| compound | space group | case | theory | remark | result | expt. |
|---|---|---|---|---|---|---|
| B20 PtAl | P213 | at 6 GPa | GGA-PBEsol | - | dimensionless electron–phonon coupling λel-ph 0.146; average distance an electron travels between collisions at room temperature 19.78 nm | - |
| YAgO2 | R-3m | - | r²SCANh | - | calculated energy band gap 3.6 eV | - |
| zinc blende gallium(III) phosphide | #216 | biaxial ε∥ = +2.4%, (001) plane | GGA-PBEsol | - | conduction-band effective mass 0.31 m0 | unstrained GaP (F-43m): electron mass = 0.34 m_e (minimum on [100] axis, liquid-helium temperature) |
| Cs₂NiSb₂ | #65 | - | r²SCAN+rVV10 | the magnetic order is undecided | maximum local moment m_max 0.46 μB; saturation magnetic polarisation Js 0.00 T; absolute value of the spin polarization at EF 0.0 %; FM stabilisation energy against the most favourable competing order -3 meV per magnetic atom | - |
| BaCuAs | #194 | - | r²SCAN+rVV10 | - | K0 60 GPa | - |
| EuTa₃N₅ | #63 | - | r²SCAN | - | density ρ 11.86 g/cc; atomisation energy per atom 6.91 eV atom⁻¹; DOS at the Fermi level 0.33 per eV per atom | - |
| Mo₃VS₈ | #25 | - | GGA-PBE | doubtful: it includes the strain energy of another functional's geometry | formation enthalpy -0.9 eV atom⁻¹ | - |
| Cs₄CaCr₃I₁₂ | #204 | transition: Curie | PBE force theorem, mean field | - | TC (MFA, magnetic force theorem) 405 K | - |
| Sm₂RhAg | #225 | - | GGA-PBE | - | average volume per atom 23 A^3/atom | - |
| NaLiZnSe₂ | #156 | - | r²SCAN | - | conduction-band effective mass 0.18 m0 | - |
| δ-TaNi₃ | - | - | r²SCAN | - | density ρ 12.36 g/cc; atomisation energy per atom 5.82 eV atom⁻¹; DOS at the Fermi level 0.59 per eV per atom | - |
| LaBiSe₃ | #62 | - | GGA-PBE | - | net magnetization 0.0 μB per atom | - |
| rutile rhodium(IV) oxide | - | - | r²SCAN | - | near-Fermi-level density of states (DOS, window half-width ≈ 0.2 eV) 0.604 states/eV per atom; direction-averaged ωp 3.692 eV; intraband plasma energy for polarisation parallel to the basal plane 3.859 eV; ħω_p,c 3.333 eV; mean ρ0 × λ over crystal directions 11.15 10⁻¹⁶ Ω m²; product of resistivity and electron mean free path in the ab plane 10.74 10⁻¹⁶ Ω m² | - |
| magnesium thioaluminate | #166 | - | r²SCAN | - | density ρ 2.32 g/cc; decomposition energy (negative if stable) 27 meV per atom; atomisation energy per atom 4.33 eV atom⁻¹ | - |
| MnSb₂S₄ | #62 | - | r²SCAN+rVV10 | - | density ρ 4.53 g/cc; decomposition energy (negative if stable) 1 meV per atom; atomisation energy per atom 3.59 eV atom⁻¹ | density = 4.512 g/cm³ (single crystal, 295 K, X-ray density, single-crystal X-ray diffraction) |
| ScIn₂GaCl₆ | #225 | - | an optimally tuned hybrid with spin-orbit coupling | - | calculated energy band gap 3.7 eV | - |
| MgAl2HfN4 | R-3m | - | r²SCAN | - | density ρ 5.87 g/cc; decomposition energy (negative if stable) 171 meV per atom; atomisation energy per atom 5.79 eV atom⁻¹ | - |
| Rb₂CoH₅ | #63 | - | r²SCAN | - | net magnetization 0.0 μB per atom | - |
| Mg₇Fe₄O₈(OH)₁₀ | #8 | - | r²SCAN+rVV10 | the magnetic order is undecided | net magnetization 0.1 μB per atom | - |
| rock-salt BaSe | Fm-3m | -1% biaxial strain in the (001) plane | GW (G0W0@PBE) | - | calculated energy band gap 3.0 eV | unstrained BaSe (NaCl type, Fm-3m): band gap = 3.42 eV (single crystal, 2 K, indirect, X conduction band to Γ valence band) |
| yttrium hexaboride(111) surface | #221 | - | GGA-PBE | - | γ_surf 1.4 J m⁻² | - |
| GdAu | #62 | - | r²SCAN | - | maximum local moment m_max 7.14 μB; saturation magnetic polarisation Js 0.00 T; absolute value of the spin polarization at EF 0.0 %; FM stabilisation energy against the most favourable competing order -9 meV per magnetic atom | - |
| CdZnO2 | P3m1 | neutral Zn vacancy (site 3 of 3), 36-atom cell, from the pure elements | SevenNet-l3i5 (machine-learned potential) | - | E_f 4.8 eV | - |
| SrZnB₂O₅ | #46 | - | GGA-PBE | - | formation enthalpy -2.4 eV atom⁻¹ | - |
| HoMgIn | #189 | - | a learned potential, Reuss's bound at 300 K, on a structure that the potential relaxed and DFT didn't | - | Reuss-averaged bulk modulus BR at room temperature (ML potential) 57.2 GPa | - |
| aluminum-doped 4H-SiC with a doping concentration of 10^19.95 cm⁻³, grown at 2200 °C, an anion share of 1 and a hydrogen pressure of 10^−1 bar | - | - | HSE06 defect energies in mass action | hydrogen from H2 or its compound with the anion, whichever gives it the lower chemical potential | log10 of the free hole concentration p in cm⁻³ 18.85; supersaturation expressed as a chemical potential difference -0.325 eV | - |
| LiGdO₂ | #12 | - | r²SCAN | - | average volume per atom 12 A^3/atom | - |
| ZrPd₂Si₂ | #139 | - | GGA-PBEsol | - | elastic stiffness c33 285.7 GPa; elastic stiffness c44 66.72 GPa; polycrystalline Poisson's ratio ν (Hill average) 0.344; longitudinal wave speed cL in a polycrystal 5.799 km s⁻¹; aggregate shear-wave velocity VS 2.826 km s⁻¹; elastic-constant Debye temperature TD 378.7 K | - |
| K₂Pt₃ | #194 | - | r²SCAN+rVV10 | - | density ρ 9.16 g/cc; atomisation energy per atom 4.10 eV atom⁻¹; DOS at the Fermi level 0.59 per eV per atom | - |
| rock salt zirconium mononitride | #225 | biaxial ε∥ = -2%, (001) plane | GGA-PBEsol | - | density ρ 7.654 g/cc; mean nearest-neighbour distance 2.231 angstrom; shortest Zr–neighbor distance in the first coordination shell 2.231 angstrom; maximum first-shell Zr–neighbour separation r_max 2.294 angstrom; out-of-plane strain normal to (001) 0.790 % | unstrained ZrN (Fm-3m): density = 7.29 g/cm³ |
| Re₂AlSi | #99 | - | PBEsol with the coupling to phonons | - | Sommerfeld coefficient 5.59 mJ/(mol K²) | - |
| gahnite (zinc aluminate) | - | - | GGA-PBEsol | - | wavenumber of the lowest-lying optical phonon at the Brillouin zone centre (negative if imaginary) 187.8 cm⁻¹; κl,avg (300 K) 28.35 W m⁻¹ K⁻¹; orientation-averaged phonon thermal conductivity at room temperature for isotopically pure material 29.12 W m⁻¹ K⁻¹ | thermal conductivity = 27.3 W/(m K) (ceramic, 97.0% dense, xenon flash) |